1. orthorhombic Sr₄N₂Te [Cmcm]: r2SCAN+rVV10 principal EFG component V_zz at the N site -1.23 ×10²¹ V/m², N-site field-gradient asymmetry parameter 0.21, N NQCC (absolute value) 0.610 MHz, frequency of the uppermost N NQR line 0.490 MHz, principal EFG component V_zz at the Te site -13.2 ×10²¹ V/m², Te-site field-gradient asymmetry parameter 0.18
2. Ca2Pt4AuGa3 [P-4m2]: r2SCAN principal EFG component V_zz at the Ca site 2.04 ×10²¹ V/m², Ca-site field-gradient asymmetry parameter 0.12, Ca NQCC (absolute value) 2.01 MHz, frequency of the uppermost Ca NQR line 0.431 MHz